Simulation summary

| Formula | Space group | Theory | Result |
|---|---|---|---|
| Ba9 O24 Sc2 Si6 | R-3, rhombohedral | DFT (r2SCAN) | unit cell volume (hexagonal axes) 1859 Å³; number of atoms in the cell 123 |
| Ge2 Mg1 Pd2 Sr1 | P-3m1, trigonal | DFT (r2SCAN) | unit cell volume (6 atoms) 121.0 Å³ |
| S1 Te1 W1 | P6_3mc, hexagonal | PBE+D3(BJ) | unit cell volume (6 atoms) 122.5 Å³; volume per atom 20.41 Å³ |
| Pt1 Ru2 | I4/mmm, tetragonal | DFT (r2SCAN) | unit cell volume 84.65 Å³; number of atoms in the cell 6 |
| TiSnS4 | P3m1 | MACE-MPA-0+D3(BJ) (machine-learned potential) | unit cell volume (6 atoms) 123.7 Å³; volume per atom 20.62 Å³ |
| Ru2 Ta1 | I4/mmm, tetragonal | DFT (r2SCAN) | unit cell volume (6 atoms) 92.28 Å³ |
| B1 N1 | F-43m, cubic | rSCAN | unit cell volume (8 atoms) 46.84 Å³; volume per atom 5.856 Å³ |
| La4IrCd6Sn6 | Im-3m | DFT (r2SCAN) | unit cell volume (34 atoms) 855.8 Å³ |
| Ba1 F6 Rb1 Rh1 | F-43m, cubic | WC | unit cell volume (Z = 4) 557.7 Å³ |
| Ag1 In3 | I4/mmm, tetragonal | SevenNet-l3i5 (machine-learned potential) | unit cell volume (8 atoms) 196.7 Å³ |
| Cu3 S4 Si1 | I-42m, tetragonal | DFT (r2SCAN) | unit cell volume 278.6 Å³; number of atoms in the cell 16; volume per atom 17.41 Å³ |
| In2 S4 Si1 | P2, monoclinic | r2SCAN+rVV10 | unit cell volume 180.2 Å³; number of atoms in the cell 7 |
| dhcp Co | - | DFT (PBEsol) | unit cell volume 41.56 Å³; number of atoms in the cell 4 |
| Pd4Ge | Cmmm | PET-OMat-S (machine-learned potential) | unit cell volume (Z = 2) 162.7 Å³ |
| Li2 Se1 Ta2 Te3 | P3m1, trigonal | DFT (r2SCAN) | unit cell volume 172.5 Å³; number of formula units Z 1 |
| Nb3 O24 P6 Sc1 | R3, rhombohedral | DFT (r2SCAN) | unit cell volume (hexagonal axes) 1468 Å³; number of atoms in the cell 102 |